Simulation summary

Within r²SCAN, Ga₂MgO₄ in Pnma is found to have a formation enthalpy of -2.30 eV/atom.
Within r²SCAN, GaPOSe₃ in P1 is found to have a formation enthalpy of -0.76 eV/atom.
Within r²SCAN+U, CoY₂O₅ in Pnma is found to have a formation enthalpy of -2.78 eV/atom.
GaAgGeS₄ in I4̄ was studied in r²SCAN, where its formation enthalpy equals -0.54 eV/atom.
Within r²SCAN, Fe₂MnLa₂ in C2/m is found to have a formation enthalpy of 0.21 eV/atom.
Ba2ScAgO4 in P4/mmm was studied in HSE06, where its formation enthalpy equals -2.60 eV/atom.
Within PBEsol, NiPt₂Ge₃ in R3m is found to have a formation enthalpy of -0.28 eV/atom.
Within r²SCAN, Ga₂VTi₃N₂ in P3m1 is found to have a formation enthalpy of -1.21 eV/atom.
Within r²SCAN, SnB2TiS6 in R-3 is found to have a formation enthalpy of -0.70 eV/atom.
Within r²SCAN+rVV10, InBi₂S₄I in C2/m is found to have a formation enthalpy of -0.56 eV/atom.
Within r²SCAN, Hf2Ti2Cr3N7 in R3m (remark: doubtful: it includes the strain energy of another functional's geometry) is found to have a formation enthalpy of -1.44 eV/atom.
Ta6Nb5Ir in Immm was studied in r²SCAN, where its formation enthalpy equals -0.17 eV/atom.
Within r²SCAN, Fe₅Ge₃B in P6₃/mcm is found to have a formation enthalpy of 0.03 eV/atom.
Within r²SCAN+rVV10, Sr3SnN in Cmmm is found to have a formation enthalpy of -0.81 eV/atom.
Mg₄S₂SeTe in P4/mmm was studied in r²SCAN, where its formation enthalpy equals -1.36 eV/atom.
Within r²SCAN, PbTl₅Si₃ in R3m is found to have a formation enthalpy of 0.32 eV/atom.